PET-OMat-S (machine-learned potential) run on BaTaP2 [R-3m, no. 166] finished: unit cell volume (hexagonal axes) = 271.2 Å³, number of atoms in the cell = 12
PBEsol run on GdCo2Ge2 [I4/mmm, no. 139] (remark: not the ground state) finished: unit cell volume (Z = 2) = 154.2 Å³